First-principles data

Sr3Rh8B6 (space group Fmmm), holes by r2SCAN + SOC (remark: The undoped crystal's own electrons and holes change the coefficient by 10 μV/K or more up to 10²¹ per cm³ at 300 K, up to 10²¹ at 600 K and up to 10²¹ at 900 K, and the second set's often at heavier doping and lower temperature too. Those values, of which some even have their sign reversed, hang on the overlap, and on giving electrons and holes the same relaxation time. r2SCAN can close a real gap. HSE06 gives these bands no gap) -> S at carrier concentration 1e+18 cm⁻³ and T = 300 K 2 μV K⁻¹, S at carrier concentration 1e+19 cm⁻³ and T = 300 K 2 μV K⁻¹, S at carrier concentration 1e+20 cm⁻³ and T = 300 K 2 μV K⁻¹, S at carrier concentration 1e+21 cm⁻³ and T = 300 K -3 μV K⁻¹
tetragonal Zn2GeSiAs4 (space group I-4), valence-band holes by HSE06 + SOC -> S at carrier concentration 1e+18 cm⁻³ and T = 300 K 418 μV K⁻¹, S at carrier concentration 1e+19 cm⁻³ and T = 300 K 239 μV K⁻¹, S at carrier concentration 1e+20 cm⁻³ and T = 300 K 104 μV K⁻¹, S at carrier concentration 1e+21 cm⁻³ and T = 300 K 39 μV K⁻¹
orthorhombic Ba5As2O2 (space group Ima2), valence-band holes by r2SCAN + SOC -> S at carrier concentration 1e+18 cm⁻³ and T = 300 K 615 μV K⁻¹, S at carrier concentration 1e+19 cm⁻³ and T = 300 K 417 μV K⁻¹, S at carrier concentration 1e+20 cm⁻³ and T = 300 K 221 μV K⁻¹, S at carrier concentration 1e+21 cm⁻³ and T = 300 K 48 μV K⁻¹
rhombohedral DyTlTe2 (space group R-3m), mobile electrons by DFT-HSE06 -> S at carrier concentration 1e+18 cm⁻³ and T = 300 K -602 μV K⁻¹, S at carrier concentration 1e+19 cm⁻³ and T = 300 K -404 μV K⁻¹, S at carrier concentration 1e+20 cm⁻³ and T = 300 K -211 μV K⁻¹, S at carrier concentration 1e+21 cm⁻³ and T = 300 K -55 μV K⁻¹
Zr3TiO8 (space group I-42m), electrons by r2SCAN + SOC -> S at carrier concentration 1e+18 cm⁻³ and T = 300 K -697 μV K⁻¹, S at carrier concentration 1e+19 cm⁻³ and T = 300 K -498 μV K⁻¹, S at carrier concentration 1e+20 cm⁻³ and T = 300 K -301 μV K⁻¹, S at carrier concentration 1e+21 cm⁻³ and T = 300 K -121 μV K⁻¹
TiNiSi-type PtTiGe, valence-band holes by r2SCAN + SOC (remark: The undoped crystal's own electrons and holes change the coefficient by 10 μV/K or more up to 10²⁰ per cm³ at 300 K, up to 10²¹ at 600 K and up to 10²¹ at 900 K, and the second set's often at heavier doping and lower temperature too. Those values hang on the overlap, and on giving electrons and holes the same relaxation time. HSE06 gives these bands no gap) -> S at carrier concentration 1e+18 cm⁻³ and T = 300 K 25 μV K⁻¹, S at carrier concentration 1e+19 cm⁻³ and T = 300 K 28 μV K⁻¹, S at carrier concentration 1e+20 cm⁻³ and T = 300 K 54 μV K⁻¹, S at carrier concentration 1e+21 cm⁻³ and T = 300 K 67 μV K⁻¹
tetragonal AlInSb2 (space group I-42d), mobile electrons by HSE06 + SOC -> S at carrier concentration 1e+18 cm⁻³ and T = 300 K -240 μV K⁻¹, S at carrier concentration 1e+19 cm⁻³ and T = 300 K -180 μV K⁻¹, S at carrier concentration 1e+20 cm⁻³ and T = 300 K -86 μV K⁻¹, S at carrier concentration 1e+21 cm⁻³ and T = 300 K -38 μV K⁻¹
tetragonal Sn2ZnCdAs4 (space group I-4), valence-band holes by HSE06 + SOC -> S at carrier concentration 1e+18 cm⁻³ and T = 300 K 436 μV K⁻¹, S at carrier concentration 1e+19 cm⁻³ and T = 300 K 245 μV K⁻¹, S at carrier concentration 1e+20 cm⁻³ and T = 300 K 96 μV K⁻¹, S at carrier concentration 1e+21 cm⁻³ and T = 300 K 39 μV K⁻¹
trigonal Ag2BaSe2 (space group P-3m1), mobile electrons by r2SCAN + SOC -> S at carrier concentration 1e+18 cm⁻³ and T = 300 K -259 μV K⁻¹, S at carrier concentration 1e+19 cm⁻³ and T = 300 K -98 μV K⁻¹, S at carrier concentration 1e+20 cm⁻³ and T = 300 K -27 μV K⁻¹
monoclinic CaSO4·2H2O (space group C2/c), mobile electrons by HSE06 + SOC -> S at carrier concentration 1e+18 cm⁻³ and T = 300 K -413 μV K⁻¹, S at carrier concentration 1e+19 cm⁻³ and T = 300 K -222 μV K⁻¹, S at carrier concentration 1e+20 cm⁻³ and T = 300 K -73 μV K⁻¹
rhombohedral InSc3S6 (space group R3), valence-band holes by HSE06 + SOC -> S at carrier concentration 1e+18 cm⁻³ and T = 300 K 480 μV K⁻¹, S at carrier concentration 1e+19 cm⁻³ and T = 300 K 291 μV K⁻¹, S at carrier concentration 1e+20 cm⁻³ and T = 300 K 148 μV K⁻¹, S at carrier concentration 1e+21 cm⁻³ and T = 300 K 73 μV K⁻¹
Sr3Al2N4 (space group Pnna), electrons by HSE06 + SOC -> S at carrier concentration 1e+18 cm⁻³ and T = 300 K -360 μV K⁻¹, S at carrier concentration 1e+19 cm⁻³ and T = 300 K -174 μV K⁻¹, S at carrier concentration 1e+20 cm⁻³ and T = 300 K -50 μV K⁻¹
La(SeO3)F (space group P21/m), electrons by r2SCAN + SOC -> S at carrier concentration 1e+18 cm⁻³ and T = 300 K -665 μV K⁻¹, S at carrier concentration 1e+19 cm⁻³ and T = 300 K -468 μV K⁻¹, S at carrier concentration 1e+20 cm⁻³ and T = 300 K -276 μV K⁻¹, S at carrier concentration 1e+21 cm⁻³ and T = 300 K -116 μV K⁻¹
triclinic Ti3TeO8 (space group P1), valence-band holes by HSE06 + SOC (remark: The holes are so heavy that they may hop rather than move in bands, which the calculation assumes) -> S at carrier concentration 1e+18 cm⁻³ and T = 300 K 742 μV K⁻¹, S at carrier concentration 1e+19 cm⁻³ and T = 300 K 544 μV K⁻¹, S at carrier concentration 1e+20 cm⁻³ and T = 300 K 345 μV K⁻¹, S at carrier concentration 1e+21 cm⁻³ and T = 300 K 146 μV K⁻¹
BaZr(BO3)2 (space group R-3c), holes by r2SCAN + SOC -> S at carrier concentration 1e+18 cm⁻³ and T = 300 K 651 μV K⁻¹, S at carrier concentration 1e+19 cm⁻³ and T = 300 K 453 μV K⁻¹, S at carrier concentration 1e+20 cm⁻³ and T = 300 K 258 μV K⁻¹, S at carrier concentration 1e+21 cm⁻³ and T = 300 K 91 μV K⁻¹
rhombohedral Pd3Sr2O8 (space group R-3m), mobile electrons by HSE06 + SOC -> S at carrier concentration 1e+18 cm⁻³ and T = 300 K -716 μV K⁻¹, S at carrier concentration 1e+19 cm⁻³ and T = 300 K -518 μV K⁻¹, S at carrier concentration 1e+20 cm⁻³ and T = 300 K -320 μV K⁻¹, S at carrier concentration 1e+21 cm⁻³ and T = 300 K -124 μV K⁻¹
triclinic PdSb2F12 (space group P-1), valence-band holes by HSE06 + SOC (remark: The holes are so heavy that they may hop rather than move in bands, which the calculation assumes) -> S at carrier concentration 1e+18 cm⁻³ and T = 300 K 792 μV K⁻¹, S at carrier concentration 1e+19 cm⁻³ and T = 300 K 594 μV K⁻¹, S at carrier concentration 1e+20 cm⁻³ and T = 300 K 395 μV K⁻¹, S at carrier concentration 1e+21 cm⁻³ and T = 300 K 189 μV K⁻¹
monoclinic VSbO5 (space group C2/c), mobile electrons by r2SCAN + SOC -> S at carrier concentration 1e+18 cm⁻³ and T = 300 K -532 μV K⁻¹, S at carrier concentration 1e+19 cm⁻³ and T = 300 K -336 μV K⁻¹, S at carrier concentration 1e+20 cm⁻³ and T = 300 K -153 μV K⁻¹, S at carrier concentration 1e+21 cm⁻³ and T = 300 K -41 μV K⁻¹
NaBa2IO6 (space group Fm-3m), holes by HSE06 + SOC -> S at carrier concentration 1e+18 cm⁻³ and T = 300 K 763 μV K⁻¹, S at carrier concentration 1e+19 cm⁻³ and T = 300 K 565 μV K⁻¹, S at carrier concentration 1e+20 cm⁻³ and T = 300 K 368 μV K⁻¹, S at carrier concentration 1e+21 cm⁻³ and T = 300 K 178 μV K⁻¹
monoclinic CaGe4O9 (space group C2), mobile electrons by r2SCAN + SOC -> S at carrier concentration 1e+18 cm⁻³ and T = 300 K -364 μV K⁻¹, S at carrier concentration 1e+19 cm⁻³ and T = 300 K -178 μV K⁻¹, S at carrier concentration 1e+20 cm⁻³ and T = 300 K -52 μV K⁻¹
tetragonal Ti7ZrBa8O24 (space group I4mm), valence-band holes by HSE06 + SOC -> S at carrier concentration 1e+18 cm⁻³ and T = 300 K 637 μV K⁻¹, S at carrier concentration 1e+19 cm⁻³ and T = 300 K 439 μV K⁻¹, S at carrier concentration 1e+20 cm⁻³ and T = 300 K 246 μV K⁻¹, S at carrier concentration 1e+21 cm⁻³ and T = 300 K 76 μV K⁻¹
C3H8CaNO7P (space group P21), holes by HSE06 + SOC (remark: The holes are so heavy that they may hop rather than move in bands, which the calculation assumes) -> S at carrier concentration 1e+18 cm⁻³ and T = 300 K 752 μV K⁻¹, S at carrier concentration 1e+19 cm⁻³ and T = 300 K 553 μV K⁻¹, S at carrier concentration 1e+20 cm⁻³ and T = 300 K 354 μV K⁻¹, S at carrier concentration 1e+21 cm⁻³ and T = 300 K 155 μV K⁻¹
TlLuS2 (space group R-3m), electrons by r2SCAN + SOC -> S at carrier concentration 1e+18 cm⁻³ and T = 300 K -574 μV K⁻¹, S at carrier concentration 1e+19 cm⁻³ and T = 300 K -377 μV K⁻¹, S at carrier concentration 1e+20 cm⁻³ and T = 300 K -188 μV K⁻¹, S at carrier concentration 1e+21 cm⁻³ and T = 300 K -53 μV K⁻¹
monoclinic In2CaF8 (space group C2/m), mobile electrons by HSE06 + SOC -> S at carrier concentration 1e+18 cm⁻³ and T = 300 K -422 μV K⁻¹, S at carrier concentration 1e+19 cm⁻³ and T = 300 K -230 μV K⁻¹, S at carrier concentration 1e+20 cm⁻³ and T = 300 K -78 μV K⁻¹
triclinic Na4P4O12·4H2O, valence-band holes by HSE06 + SOC (remark: The holes are so heavy that they may hop rather than move in bands, which the calculation assumes) -> S at carrier concentration 1e+18 cm⁻³ and T = 300 K 729 μV K⁻¹, S at carrier concentration 1e+19 cm⁻³ and T = 300 K 531 μV K⁻¹, S at carrier concentration 1e+20 cm⁻³ and T = 300 K 333 μV K⁻¹, S at carrier concentration 1e+21 cm⁻³ and T = 300 K 137 μV K⁻¹
trigonal Y2O2CN2 (space group P-3m1), valence-band holes by HSE06 + SOC -> S at carrier concentration 1e+18 cm⁻³ and T = 300 K 732 μV K⁻¹, S at carrier concentration 1e+19 cm⁻³ and T = 300 K 534 μV K⁻¹, S at carrier concentration 1e+20 cm⁻³ and T = 300 K 335 μV K⁻¹, S at carrier concentration 1e+21 cm⁻³ and T = 300 K 141 μV K⁻¹
hexagonal Ba3BO3P (space group P63/mmc), mobile electrons by HSE06 + SOC -> S at carrier concentration 1e+18 cm⁻³ and T = 300 K -560 μV K⁻¹, S at carrier concentration 1e+19 cm⁻³ and T = 300 K -363 μV K⁻¹, S at carrier concentration 1e+20 cm⁻³ and T = 300 K -176 μV K⁻¹, S at carrier concentration 1e+21 cm⁻³ and T = 300 K -62 μV K⁻¹
tetragonal LiUO2(AsO4)·4H2O (space group P4/n), valence-band holes by HSE06 + SOC (remark: The holes are so heavy that they may hop rather than move in bands, which the calculation assumes) -> S at carrier concentration 1e+18 cm⁻³ and T = 300 K 743 μV K⁻¹, S at carrier concentration 1e+19 cm⁻³ and T = 300 K 545 μV K⁻¹, S at carrier concentration 1e+20 cm⁻³ and T = 300 K 346 μV K⁻¹, S at carrier concentration 1e+21 cm⁻³ and T = 300 K 141 μV K⁻¹
parakeldyshite (ZrNa2Si2O7) (space group P-1), mobile electrons by HSE06 + SOC -> S at carrier concentration 1e+18 cm⁻³ and T = 300 K -428 μV K⁻¹, S at carrier concentration 1e+19 cm⁻³ and T = 300 K -237 μV K⁻¹, S at carrier concentration 1e+20 cm⁻³ and T = 300 K -80 μV K⁻¹
WMoTe4 (space group Cmm2), holes by r2SCAN + SOC (remark: The undoped crystal's own electrons and holes change the coefficient by 10 μV/K or more up to 10¹⁹ per cm³ at 900 K, and the second set's often at heavier doping and lower temperature too. Those values hang on the gap, and on giving electrons and holes the same relaxation time. r2SCAN usually makes a gap too narrow. HSE06 gives these bands a gap of 1.07 eV) -> S at carrier concentration 1e+18 cm⁻³ and T = 300 K 512 μV K⁻¹, S at carrier concentration 1e+19 cm⁻³ and T = 300 K 316 μV K⁻¹, S at carrier concentration 1e+20 cm⁻³ and T = 300 K 138 μV K⁻¹, S at carrier concentration 1e+21 cm⁻³ and T = 300 K 44 μV K⁻¹
monoclinic Al3GaN4 (space group Cm), mobile electrons by r2SCAN + SOC -> S at carrier concentration 1e+18 cm⁻³ and T = 300 K -332 μV K⁻¹, S at carrier concentration 1e+19 cm⁻³ and T = 300 K -151 μV K⁻¹, S at carrier concentration 1e+20 cm⁻³ and T = 300 K -41 μV K⁻¹
NaI·2H2O (space group P-1), holes by HSE06 + SOC -> S at carrier concentration 1e+18 cm⁻³ and T = 300 K 733 μV K⁻¹, S at carrier concentration 1e+19 cm⁻³ and T = 300 K 534 μV K⁻¹, S at carrier concentration 1e+20 cm⁻³ and T = 300 K 337 μV K⁻¹, S at carrier concentration 1e+21 cm⁻³ and T = 300 K 146 μV K⁻¹